First-principles data

AgScSrTe3 (space group C2/m) by r2SCAN+rVV10 -> electron mass (along b) 0.37 m_e, electron mass (along c) 0.39 m_e, electron mass (normal to the bc plane) 1.1 m_e
C8H20ClLiO8 (space group C2/c) by r2SCAN+rVV10 -> electron mass (at 10° from [10−1]) 0.93 m_e, electron mass (at 13° from [101]) 2.0 m_e, electron mass (along b) 6.5 m_e
Co2GeO3 (space group P-1) by r2SCAN+U -> electron mass (at 18° from [1−1−1]) 1.2 m_e, electron mass (at 16° from the normal to the bc plane) 1.9 m_e, electron mass (at 15° from [01−1]) 17 m_e
CaSb2Te4 (space group R-3m) by r2SCAN+rVV10 -> electron mass (in the ab plane) 0.17 m_e, electron mass (along c) 0.69 m_e
KO6TaU (space group Imma) by DFT (r2SCAN) -> electron mass (along b) 9.4 m_e
CoRb2S4V (space group Fddd) by r2SCAN+rVV10 -> electron mass (along a) 7.8 m_e
C12H8FeN10 (space group C2/m) by r2SCAN+rVV10 -> electron mass (at 10° from a) 3.0 m_e, electron mass (at 10° from the normal to the ab plane) 8.2 m_e, electron mass (along b) 20 m_e
Pt3P2S8 (space group P-3m1) by r2SCAN+rVV10 -> electron mass (in the ab plane) 0.56 m_e, electron mass (along c) 1.9 m_e
H6K2Zr (space group Ama2) by DFT (r2SCAN) -> electron mass (along a) 1.6 m_e, electron mass (along b) 1.7 m_e, electron mass (along c) 2.4 m_e
CaCrSi2O6 (space group C2/c) by r2SCAN+U -> electron mass (at 3° from the normal to the bc plane) 2.7 m_e, electron mass (along b) 7.1 m_e, electron mass (at 3° from c) 7.9 m_e
Rb2Ac2ZrS6 (space group C2/m) by r2SCAN+rVV10 -> electron mass (along b) 0.62 m_e, electron mass (at 12° from [101]) 0.83 m_e, electron mass (at 7° from [10−1]) 1.9 m_e
F6O2PSb (space group P-1) by r2SCAN+rVV10 -> electron mass (at 16° from [1−1−1]) 0.91 m_e, electron mass (at 22° from [11−1]) 1.0 m_e, electron mass (at 13° from [101]) 1.0 m_e
La2S2Se (space group Cmc21) by r2SCAN+rVV10 -> electron mass (along b) 0.42 m_e, electron mass (along a) 0.45 m_e, electron mass (along c) 0.50 m_e
InSeBr (space group C2/m) by r2SCAN+rVV10 -> electron mass (at 12° from c) 0.22 m_e, electron mass (along b) 0.23 m_e, electron mass (at 12° from the normal to the bc plane) 0.25 m_e
CoHgO6Pu (space group P-31c) by r2SCAN+U -> electron mass (in the ab plane) 5.4 m_e, electron mass (along c) 7.4 m_e
Cs2Al2O3F2 (space group C2/m) by DFT (r2SCAN) -> electron mass (along b) 0.42 m_e, electron mass (at 23° from c) 0.43 m_e, electron mass (at 7° from [101]) 0.44 m_e